DFT results

r²SCAN predicts that SrGe2 (strontium digermanide) [P63mc, #186] has a formation energy of -0.6 eV/atom. r²SCAN predicts that Sr as a dilute alloying solute in Sc2RuAl3 [P63/mmc, #194] (remark: it replaces Sc; with a chemical potential of -0.72 eV for the replaced atom) has a heat of solution from its element of 1.23 eV. PET-OMat-S (machine-learned potential) predicts that La6Co2Pd [P-31m, #162] (remark: without LO-TO splitting) has a highest zone-center phonon of 148 cm-1. vdW-DF2 predicts that SrYO2Br [I4mm, #107] has an electron effective mass of 0.46 m_e. r²SCAN+D3(BJ) gives Cs4IrS4 [C2/m, #12] (+1.5% [100] uniaxial strain) (remark: not the ground state) a calculated band gap of 0.2 eV. r²SCAN predicts that La3NiInS7 [P63, #173] (for T = 600 K) has a lattice thermal conductivity of 0.74 W/(m K), an isotopically pure lattice thermal conductivity of 0.74 W/(m K), a lattice thermal conductivity in 100 nm grains of 0.64 W/(m K), a lattice thermal diffusivity of 0.43 mm²/s, an isochoric heat capacity of 1.72 MJ/(m³ K) and a heat capacity weighted anharmonic linewidth percent of frequency of 6.3. r²SCAN+rVV10 predicts that Rb2HoYS4 [P2/m, #10] has a hole mass (along b) of 0.63 m_e, a hole mass (along a) of 0.63 m_e and a hole mass (normal to the ab plane) of 4.4 m_e. r²SCAN+U gives FeGeF6 [P-1] (at 600 K) a frequency below which heat is carried in 100 nm grains (50%) of 66 cm-1 and a frequency below which heat is carried in 100 nm grains (90%) of 382 cm-1. r²SCAN+U predicts that MgNi2AsO6 [P1, #1] has a shear modulus of 94.1 GPa, a Young's modulus of 242 GPa, a Poisson ratio of 0.28, a density of 5.42 g/cm³, a hydrostatic bulk modulus of 187 GPa and a universal anisotropy index of 0.23. r²SCAN predicts that Co4ZnAl5 [P4/mmm, #123] has a mean Bader charge (Co) of -2.12 e, a mean Bader charge (Zn) of -0.84 e and a mean Bader charge (Al) of 1.86 e. r²SCAN predicts that ordered Ta0.5Nb0.5Fe2 [F-43m, #216] has a states at Fermi level with spin-orbit coupling of 0.98 per eV per atom and a cohesive energy with spin-orbit coupling of 5.43 eV/atom. HSE predicts that Mn(NH3)2F2 [C2/m, #12] has a sizes of the largest moments within atomic spheres (Mn) of 4.29 μB. r²SCAN gives CsHf12N15 [P-62m, #189] a shear modulus of 43 GPa and a Young's modulus of 112 GPa. r²SCAN gives MgTi2Ni2 [P4/mbm, #127] a reflectance (450 nm) of 53 %, a reflectance (550 nm) of 57 %, a reflectance (633 nm) of 55 % and a reflectance (650 nm) of 54 %. r²SCAN + SOC predicts that electrons in ErAgSi [P-62m] (remark: The undoped crystal's own electrons and holes change the coefficient by 10 μV/K or more up to 10²⁰ per cm³ at 300 K, up to 10²¹ at 600 K and up to 10²¹ at 900 K, and the second set's often at heavier doping and lower temperature too. Those values hang on the overlap, and on giving electrons and holes the same relaxation time. r2SCAN can close a real gap. In the DFT code and without spin-orbit coupling, HSE06 gives these bands no gap) has a Seebeck coefficient at 900 K (doping 1e+18 per cm³) of -7 μV/K, a Seebeck coefficient at 900 K (doping 1e+19 per cm³) of -7 μV/K, a Seebeck coefficient at 900 K (doping 1e+20 per cm³) of -12 μV/K and a Seebeck coefficient at 900 K (doping 1e+21 per cm³) of -34 μV/K. r²SCAN gives a (1 0 0)-oriented surface of PtPdZn4 [C2/m, #12] (film thickness 16.2 Å) a mean distance to the nearest neighbour of 2.645 Å, a distance between the film's outermost nuclei of 14.76 Å and a shortest distance between two atoms of 2.607 Å. r²SCAN predicts that SrLaAgIn [F-43m, #216] has an interband ε2 (0.5 eV) of 13, an interband ε2 (0.75 eV) of 30, an interband ε2 (1 eV) of 28, an interband ε2 (1.25 eV) of 17, an interband ε2 (1.5 eV) of 18 and an interband ε2 (2 eV) of 20. vdW-DF3-opt2 gives LiNbO2 [P63/mmc] a magnetic moment of 0.0 μB/atom. r²SCAN+U+rVV10 gives SnVO2 [Cmcm, #63] a density of 6.20 g/cm³, an energy above competing phases of 99 meV/atom and a states at Fermi level of 0.11 per eV per atom. r²SCAN gives Mg4Pt4Si3 [C2/c, #15] a states at the Fermi level per eV per atom of its element (Pt 5d) of 0.11 and a states at the Fermi level per eV per atom of its element (Si 3p) of 0.22. HISS predicts that YCo2NiGa4 [R-3m, #166] (-0.5% [0001] uniaxial strain) has a calculated band gap of 0.0 eV. rVV10 predicts that ordered In0.25Al0.75Se [P63mc, #186] has a volume of 27 Å³/atom. r²SCAN+rVV10 gives Cs3La2Br9 [R-3c, #167] a field gradient Vzz (Cs) of -3.30 ×10²¹ V/m², a field gradient's asymmetry (Cs) of 0.32, a quadrupole coupling size (Cs) of 0.273 MHz, a highest NQR line (Cs) of 0.058 MHz, a field gradient Vzz (La) of 5.99 ×10²¹ V/m² and a field gradient's asymmetry (La) of 0.00. r²SCAN gives SrCa2Zn3 [P4/mmm, #123] a calculated band gap of 0.0 eV.